[r²SCAN+U] Tl3Cu2V2O8 (P-1): energetic preference for ferromagnetism over the lowest-lying alternative ordering = -2 meV per magnetic atom
[r²SCAN+rVV10 with HSE06 band edges] cubic GeTe (110)/ScAlN2 (110) [wurtzite (10-10)] heterostructure, fit 2: valence band step from ScAlN2 to GeTe = 2.66 eV, conduction band step from ScAlN2 to GeTe = -1.27 eV